Computed values

| Formula | Symmetry | Theory | Long-wavelength refractive index | High-frequency relative permittivity | Refractive index at 589 nm | Birefringence Δn at long wavelengths | Δn at 589 nm | Absorption threshold for vertical transitions at α = 1 μm⁻¹ [eV] |
|---|---|---|---|---|---|---|---|---|
| Na$_{4}$PoSe | P4/mmm, tetragonal | r2SCAN shifted to the HSE06 gap+SOC | 2.10 | 4.41 | 2.31 | 0.022 | 0.112 | 1.76 |
| lithium titanium chloride (LiTi$_{3}$Cl$_{8}$) | Cm, monoclinic | r2SCAN+U+rVV10 shifted to the HSE06 gap | 2.26 | 5.12 | 1.71 | 1.024 | 0.923 | 1.03 |